| Compound | Space group | Theory | Remark | Result |
|---|---|---|---|---|
| gold indium antimonide Au4In3Sb | Cmmm, No. 65 | MACE-MPA-0 (machine-learned potential) | doubtful: it relaxed to a cell whose proportions differ from the given one's by over 8% | unit-cell volume (Z = 2) 380.8 Å³ |
| intermetallic Li5CdCu4 | Cmmm, No. 65 | HSE06 | - | unit-cell volume (Z = 2) 296.9 Å³ |
| CsCl-type InRh | Pm-3m | PBEsol | - | unit-cell volume (2 atoms) 32.47 Å³ |
| BeB38As38Te | P3, No. 143 | HSE06 | - | unit-cell volume 1073 Å³; number of atoms in the cell 78 |
| In2IBr | P4/mmm, No. 123 | r2SCAN+rVV10 | - | unit-cell volume 132.1 Å³; number of atoms in the cell 4; volume per atom 33.02 Å³ |
| La2AsBi | R-3m, No. 166 | PBEsol | - | unit-cell volume (hexagonal axes, 12 atoms) 379.9 Å³ |
| Sc3SbSe2 | P-3m1 | r2SCAN+rVV10 | - | unit-cell volume 130.3 Å³; number of atoms in the cell 6 |
| V4SiTe4S4 | F-43m | r2SCAN | - | unit-cell volume 1225 Å³; number of atoms in the cell 52 |
| Sr2TiSnO6 | P4/mmm | PBEsol | - | unit-cell volume 126.4 Å³; number of formula units Z 1 |
| MgCd2Se2Te | Cm | r2SCAN | - | unit-cell volume 363.2 Å³; number of atoms in the cell 12 |
| Ca3Mg4Y2 | P-3m1 | PBEsol | - | unit-cell volume 265.9 Å³; number of atoms in the cell 9 |
| IrIn2 | Fm-3m | vdW-DF2 | - | unit-cell volume 289.5 Å³; number of formula units Z 4 |
| beta-InSe | P63/mmc | vdW-DF3-opt2 | - | unit-cell volume (8 atoms) 237.9 Å³ |
| AlB2-type TiB2 | P6/mmm | N12 | - | unit-cell volume (3 atoms) 25.02 Å³ |
| MgCd2STe2 | Cm, No. 8 | SCAN+rVV10 | - | unit-cell volume (12 atoms) 364.9 Å³ |
| monoclinic Ga2S3 | Cc | PET-OMAD-S (machine-learned potential) | - | unit-cell volume 426.6 Å³; number of atoms in the cell 20 |
| Cs4MgAsP | R3m, No. 160 | PBEsol | - | unit-cell volume (hexagonal axes) 953.6 Å³; number of formula units Z 3; volume per atom 45.41 Å³ |
| intermetallic Mg3Ag | P6_3/mmc, No. 194 | r2SCAN | - | unit-cell volume 167.0 Å³; number of atoms in the cell 8 |
| GaB3P4 | Cm, No. 8 | LDA | - | unit-cell volume (Z = 2) 213.6 Å³ |
| copper silver aluminum bromide CuAgAl2Br8 | C2, No. 5 | PET-OMat-S (machine-learned potential) | - | unit-cell volume (Z = 2) 830.3 Å³ |
| BaCo2B2 | I4/mmm | MACE-MPA-0 (machine-learned potential) | - | unit-cell volume (Z = 2) 155.6 Å³ |
| Cs2TaSBr5 | I4mm, No. 107 | r2SCAN | - | unit-cell volume (18 atoms) 633.5 Å³ |
| Mn(OH)3 | Cc, No. 9 | r2SCAN+rVV10 | - | unit-cell volume 214.5 Å³; number of formula units Z 4 |
| Ca2Pt2Sn | Immm | PET-MAD-S 1.6 (machine-learned potential) | - | unit-cell volume 227.0 Å³; number of atoms in the cell 10 |